Calculated properties

DFT (r2SCAN) gives InAl3P4 in P-43m (remark: signs depend on the cell's orientation) a piezoelectric strain constant d14 of 0.2 pC/N.
DFT (r2SCAN) predicts that Ba₂ZnSi₂ in C2/m has a μ0M of 0.013 T and a P(EF) of 33 %.
r2SCAN+U gives cubic perovskite KMnCl₃ a hull distance of 22 meV atom⁻¹ and a density of 2.62 g/cm^3. In the lab, KMnCl3 (tetragonal perovskite) shows a density of 2.67 g/cm³ (flotation in toluene).
r2SCAN with spin–orbit coupling predicts that CsTl₂LaF₆ in R3 has a spin-orbit-induced spin splitting in the valence band of 0.00 meV, a CB spin splitting of 7 meV and a spin-splitting coefficient αCB of 0.20 eV Å.
r2SCAN+U gives NaCaMgCrSi₄O₁₂ in C2 a Vzz at the Cr nucleus of -2.06 ×10²¹ V/m², an asymmetry parameter of the electric field gradient at Cr of 0.14, a Cr quadrupolar coupling magnitude of 7.48 MHz and a highest NQR transition frequency for Cr of 3.75 MHz.
r2SCAN+rVV10 gives TiC(100) [Fm3̄m] covered by V₃Si(100) [Pm3̄n], coincidence cell 2 a work per unit area to separate the interface into two free surfaces of 3.14 J m-2, a shortest distance across the interface of 1.97 angstrom and a junction contact potential of -0.218 eV.
DFT (r2SCAN) gives FeCo₃ in Immm an average QTAIM charge of Fe of 0.26 e and an average QTAIM charge of Co of -0.09 e.
r2SCAN with spin–orbit coupling gives electrons as charge carriers in tetragonal SiS₂ a 600 K Seebeck coefficient when doped to 1e+18 carriers per cubic centimeter of -566 μV/K, a 600 K Seebeck coefficient when doped to 1e+19 carriers per cubic centimeter of -373 μV/K, a 600 K Seebeck coefficient when doped to 1e+20 carriers per cubic centimeter of -210 μV/K and a 600 K Seebeck coefficient when doped to 1e+21 carriers per cubic centimeter of -98 μV/K.
HISS gives a (100)-oriented film of TiPd₂Sn (thickness ≈ 8 Å, indexed as {110} in the underlying tetragonal cell, Rh substituted for the outermost Pd) a magnetic moment per atom of 0.27 μB/atom.
DFT (r2SCAN) gives CaZnIn₄ in Cmcm a resistivity–mean free path product along the worst axis of 17.4 ×10⁻¹⁶ Ω m².
r2SCAN+rVV10 shifted to the HSE06 gap gives YbHAt in P4/nmm a long-wavelength index of refraction of 2.33, an optical permittivity ε_opt of 5.43, a refractive index at a wavelength of 589 nm of 2.51, a long-wavelength birefringence of 0.052, a Δn at 589 nm of 0.080 and a direct absorption edge (α = 1 μm⁻¹) of 2.41 eV.
r2SCAN+U gives Ce₃HfO₇ in Cmcm a formation energy of -3.87 eV atom⁻¹.
r2SCAN+D3(BJ) gives I₃BrCl₄ in Pm an average volume per atom of 36.0 Å3/atom.
DFT (r2SCAN) predicts that Ag_Cu in 2H-CuAlO₂ in P6₃/mmc (on 1 of 8 sublattice sites) has a cell length a of 2.847 angstrom, a cell parameter along the c axis of 11.43 angstrom, a ⟨d⟩ from the doped site to its 2 NNs of 2.020 angstrom and a ΔV_atom/V_atom of 1.350 %.
DFT (r2SCAN) predicts that Ni₂PtSn in Fm3̄m has a wavelength at the reflectance minimum of 460 nm and a reflectivity at the dip of 37 %.
r2SCAN+SOC gives HfZr₂ in P6/mmm ((0001) plane strained biaxially by -0.5%) a DOS near EF (about ±0.2 eV) of 0.699 states/eV per atom, a mean Fermi velocity ⟨vF⟩ of 3.795 10⁵ m/s, a strain-induced change in total energy of 0.863 meV atom⁻¹ and an average of the two in-plane principal stresses (tension taken as positive) of -1.227 GPa.
DFT (r2SCAN) predicts that La₃Ag₄Ga₂ in C2/m has an elastic constant C11 of 87.6 GPa, an elastic constant C12 of 55.6 GPa, an elastic constant C13 of 46.2 GPa, an elastic constant C22 of 122 GPa, an elastic constant C23 of 54.5 GPa and an elastic constant C33 of 79.9 GPa.
r2SCAN+rVV10 gives Sm2TmIn3Se6 in C2/m an electron effective mass along the a axis of 0.47 mₑ, an electron effective mass along the b axis of 0.54 mₑ and an electron effective mass perpendicular to the ab plane of 5.2 mₑ.
DFT (r2SCAN) gives Ta₃V₈Pt in R3m a computed band-gap energy (incl. SOC) of 0.00 eV.
DFT (r2SCAN) predicts that GdRh₅ in P6/mmm has an imaginary part of the interband dielectric function at 0.5 eV of 124, an imaginary part of the interband dielectric function at 0.75 eV of 80, an imaginary part of the interband dielectric function at 1 eV of 53, an imaginary part of the interband dielectric function at 1.25 eV of 36, an imaginary part of the interband dielectric function at 1.5 eV of 34 and an imaginary part of the interband dielectric function at 2 eV of 22.
r2SCAN+rVV10 gives C₁₀H₁₈AgN₃O₆ in P1̄ an electron occupation of the 2p subshell per nitrogen atom of 3.3, a centroid of the occupied N 2p PDOS (E_VBM = 0) of -6.19 eV, an electron occupation of the 1s subshell per hydrogen atom of 0.5 and a centroid of the occupied H 1s PDOS (E_VBM = 0) of -6.22 eV.
DFT (r2SCAN) predicts that UMn₂Si₂ in I4/mmm has an electron occupation of the 3p subshell per silicon atom of 3.0 and a Si 3p-band center vs. EF (occupied states) of -3.25 eV.
hybrid DFT (HSE06) predicts that a Nb_Mo-P_S pair in 2H-MoS₂ in P6₃/mmc has a charge-state transition level (-/0) under the CBM of 1.29 eV, a charge-state transition level (2-/-) referenced to the VBM of 0.58 eV and a charge-state transition level (2-/-) under the CBM of 0.86 eV.
DFT (r2SCAN) gives LaPt₂Sn₂ in P2₁/m an average QTAIM charge of La of 1.65 e, an average QTAIM charge of Pt of -1.32 e and an average QTAIM charge of Sn of 0.50 e.
SCAN+rVV10 gives LuScS₂Cl₂ in Pmm2 an average volume per atom of 24.0 Å3/atom.
DFT (r2SCAN) gives Hf₆FeBi₂ in P6̄2m a shortest Hf–Fe bond length of 2.59 angstrom and a shortest Hf–Bi bond length of 3.03 angstrom.
DFT (r2SCAN) predicts that PuCo2Si2 in I4/mmm has a Pu 6d partial density of states at the Fermi level per eV per Pu atom of 0.20, a Pu 5f partial density of states at the Fermi level per eV per Pu atom of 0.70, a Co 3d partial density of states at the Fermi level per eV per Co atom of 0.17 and a Si 3p partial density of states at the Fermi level per eV per Si atom of 0.056.
DFT (r2SCAN) predicts that neutral Mgᵢ in Mg₂VIn₃S₈ in R3̄m (28-atom simulation cell) has a DOS near EF (about ±0.4 eV) of 0.177 states/eV per atom, a near-EF spin polarization of 90.95 %, a net magnetic moment of the simulation cell (spin only) of 5.955 μ_B and a maximum local spin moment of 2.437 μ_B.
r2SCAN, harmonic gives La₂Ir₄ZnGe₃ in P4̄m2 a maximum phonon frequency (r2SCAN) of 267 cm⁻¹, a r2SCAN minimum phonon frequency ω_min over cell-doubling modes (< 0 if imaginary) of 15 cm⁻¹, a ratio of upper to lower edge energy of the lowest-energy phonon gap with the r2SCAN meta-GGA (taken as 1 if gapless) of 1.17, an RMS displacement of Ge along one axis at 0 K (r2SCAN) of 0.0391 angstrom, a mean vibration frequency of germanium atoms with the r²SCAN meta-GGA of 192 cm⁻¹ and a germanium mean force constant ⟨F⟩ calculated with r2SCAN of 171 N/m.
DFT (r2SCAN) predicts that Ca₇FeNb₈F₄₈ in P1̄ has an average volume per atom of 17.3 Å3/atom.
r2SCAN+rVV10 gives amorphous Si46Ge29Al13B12 oxide (remark: a learned potential made the glass; this method failed its lab check; its conductivities tend to be low) an AF thermal conductivity at 100 K of 0.408 W/m-K, an AF thermal conductivity at 150 K of 0.537 W/m-K, an AF thermal conductivity at 200 K of 0.620 W/m-K, an AF thermal conductivity at 250 K of 0.678 W/m-K, an AF thermal conductivity at 400 K of 0.780 W/m-K and an AF thermal conductivity at 500 K of 0.817 W/m-K.
r2SCAN+U predicts that Rb₂KWF₆ in Fm3̄m has an electron effective mass m* of 0.52 mₑ.